{"compound": "Cu3AsO4", "space_group": "No. 215", "method": "hybrid DFT (HSE06)", "clamped-ion dielectric permittivity ε(∞)": 4.80, "RI": 2.19, "refractive index anisotropy (Δn)": 0.000, "reflectivity below the band gap": 0.139, "electronic polarisability [Å³ per formula unit]": 12.8}
{"compound": "FePdIrO6", "space_group": "No. 163", "method": "hybrid DFT (HSE06)", "computed band gap [eV]": 0.00}
{"compound": "MgNi2Bi4", "space_group": "No. 63", "method": "r2SCAN+rVV10", "elastic stiffness constant C44 [GPa]": 10.4, "elastic stiffness constant C55 [GPa]": 10.7, "elastic stiffness constant C66 [GPa]": 31.7}
{"compound": "CuInSn", "space_group": "F-43m", "method": "DFT-LDA", "remark": "without LO-TO splitting", "highest phonon wavenumber at q = 0 (without LO–TO splitting) [cm-1]": 155}
{"compound": "PdTiO4", "space_group": "Cmmm", "method": "hybrid DFT (HSE06)", "clamped-ion dielectric permittivity ε(∞)": 8.25, "RI": 2.87, "refractive index anisotropy (Δn)": 0.312, "reflectivity below the band gap": 0.234, "electronic polarisability [Å³ per formula unit]": 10.7}
{"compound": "Li2MgIn", "space_group": "No. 225", "system": "(110) slab, t_film = 7.0 Å", "method": "HSE12s+SOC", "work function Φ [eV]": 3.70}
{"compound": "YSc2ZrSb2", "space_group": "No. 107", "method": "DFT (r2SCAN)", "average interband ε₂ between 800 and 2500 nm": 21}
{"compound": "stannite Cu2HgSnTe4", "system": "Sb-on-Sn substitution, sublattice concentration 1/4", "method": "PBEsol+D3", "remark": "doubtful: it includes the strain energy of another functional's geometry", "substitution energy E_sub [eV]": 0.98}
{"compound": "BaCdSb", "space_group": "No. 12", "method": "r2SCAN+rVV10", "convex hull distance ΔE_hull [meV/atom]": 28, "atomization energy per atom [eV atom⁻¹]": 2.99, "calculated density [g/cc]": 5.82, "E_form (SOC) [eV atom⁻¹]": -0.877}
{"compound": "Co7Pd24Pb", "space_group": "No. 221", "system": "(100) slab", "method": "DFT (r2SCAN)", "surface energy per unit area [J m-2]": 1.40}
{"compound": "Na2Ga2OSe3", "space_group": "C2", "method": "DFT (r2SCAN)", "computed band gap [eV]": 2.28}
{"compound": "Y2MnN3", "space_group": "No. 71", "method": "DFT (r2SCAN)", "mean net atomic charge of Y from Bader analysis [e]": 1.99, "mean net atomic charge of Mn from Bader analysis [e]": 1.25, "mean net atomic charge of N from Bader analysis [e]": -1.74}